Calculated properties

[r2SCAN+rVV10] Ce(HPO3)2 [P-3m1]: unit cell volume = 148.4 Å³, number of atoms in the cell = 11
[r²SCAN] InSe [I4/mcm]: cell volume (Z = 8) = 452.8 Å³
[WC] ScYPtGa [#38]: unit-cell volume = 164.2 Å³, number of atoms in the cell = 8
[r2SCAN+rVV10] PbCdS2 [#187]: unit cell volume = 249.9 Å³, number of atoms in the cell = 8
[HSE06] PbHfWO6 [#7]: conventional cell volume = 241.0 Å³, number of atoms in the cell = 18, volume per atom = 13.39 Å³
[r²SCAN] TaNb2P3 [#44]: unit cell volume (Z = 4) = 381.5 Å³
[PET-OMAD-S (machine-learned potential)] Ti6CuTe2 [P-62m]: unit-cell volume = 153.9 Å³, number of atoms in the cell = 9
[r²SCAN] Rb3RuF6 [#2]: unit-cell volume (10 atoms) = 188.2 Å³
[HSEsol] tin triphosphide (SnP3) [#25]: unit cell volume = 73.82 Å³, number of atoms in the cell = 4
[PBEsol] tristrontium diphosphide (Sr3P2) [#164]: volume of the unit cell = 147.9 Å³, number of atoms in the cell = 5
[r²SCAN] Al2V3Mo7O18 [P1]: unit cell volume = 307.8 Å³, number of atoms in the cell = 30
[r²SCAN] BiCoIrO6 [#149]: cell volume (Z = 1) = 107.7 Å³
[PET-MAD-S 1.6+D3(BJ) (machine-learned potential)] wurtzite aluminium nitride [#186]: volume of the conventional unit cell = 41.21 Å³, number of formula units Z = 2
[PET-OMat-S (machine-learned potential)] BaCa2S3 [#164]: cell volume V (6 atoms) = 159.3 Å³
[r2SCAN+rVV10] V2WMo2 [#166]: conventional cell volume (hexagonal axes) = 218.2 Å³, number of atoms in the cell = 15
[PBE] titanium monosilicide (TiSi) [#225]: volume of the conventional unit cell (Z = 4) = 132.0 Å³